compound & space group & system & theory & remark & result \\
\hline
Al$_4$PAs$_2$Sb & No. 160 & - & DFT-PBEsol & - & hole eff. mass (directional harmonic avg.) 0.263 m_e; polycrystalline shear modulus in the Voigt-Reuss-Hill approximation 37.12 GPa; isotropic Young's modulus in the Voigt–Reuss–Hill (VRH) scheme 94.42 GPa; elastic stiffness coefficient c$_{11}$ 124.8 GPa; elastic stiffness coefficient c$_{12}$ 43.35 GPa \\
Na$_7$Ag$_5$Sb$_4$O$_{16}$ & No. 3 & - & DFT-HSE06 & - & hole eff. mass (directional harmonic avg.) 1.693 m_e \\
Rb2TeSeS4 & P1 & - & DFT-HSE06 & doubtful & hole eff. mass (directional harmonic avg.) 1.659 m_e \\
CsCdCuSe2 & Cmme & - & DFT-PBEsol & - & hole eff. mass (directional harmonic avg.) 0.992 m_e; polycrystalline shear modulus in the Voigt-Reuss-Hill approximation 9.35 GPa; isotropic Young's modulus in the Voigt–Reuss–Hill (VRH) scheme 24.35 GPa; Poisson's ratio ν$_H$ in the Hill approximation 0.301; polycrystalline longitudinal sound velocity 2.459 km s⁻¹ \\
KCuC$_2$ & No. 123 & - & r2SCAN+SOC & - & hole eff. mass (directional harmonic avg.) 1.018 m_e \\
CdAl$_4$SbAs$_3$Se & No. 6 & - & DFT-r2SCAN & - & hole eff. mass (directional harmonic avg.) 0.310 m_e; median energy of optical excitations 4.674 eV \\
Cs$_2$O$_8$IBr & No. 119 & - & DFT (LDA) & doubtful & hole eff. mass (directional harmonic avg.) 2.823 m_e \\
Sn2Ge4SeTe5 & P3m1 & - & DFT (LDA) & doubtful & hole eff. mass (directional harmonic avg.) 0.085 m_e \\
BeHgGeSe$_4$ & No. 82 & - & DFT-r2SCAN & - & hole eff. mass (directional harmonic avg.) 0.278 m_e; polycrystalline shear modulus in the Voigt-Reuss-Hill approximation 23.62 GPa; isotropic Young's modulus in the Voigt–Reuss–Hill (VRH) scheme 60.16 GPa; elastic stiffness coefficient c$_{11}$ 64.74 GPa; elastic stiffness coefficient c$_{12}$ 29.00 GPa \\
HfMnIrSn & No. 216 & - & MVS & - & hole eff. mass (directional harmonic avg.) 0.259 m_e \\
C8H6I4 & P-1 & - & SCAN & - & hole eff. mass (directional harmonic avg.) 1.220 m_e \\
Hg2Zn2Se3Te & Pm & - & DFT-r2SCAN & doubtful: the gap is so narrow that the bands may be inverted & hole eff. mass (directional harmonic avg.) 0.082 m_e \\
Na$_2$LiAu$_3$C$_6$ & No. 155 & - & vdW-DF2 & - & hole eff. mass (directional harmonic avg.) 0.998 m_e; frequency of the highest optical mode at Γ in the computed cell 1973 1/cm \\
silicon tetrabromide & No. 15 & pressurized to 8 GPa & DFT-r2SCAN & doubtful & hole eff. mass (directional harmonic avg.) 1.232 m_e \\
Ca$_3$MgC$_8$ & No. 71 & - & DFT-r2SCAN & doubtful & hole eff. mass (directional harmonic avg.) 1.404 m_e \\
Zn$_2$AsI & No. 122 & - & r2SCAN+D3(BJ) & - & hole eff. mass (directional harmonic avg.) 0.304 m_e; frequency of the highest optical mode at Γ in the computed cell 300.7 1/cm \\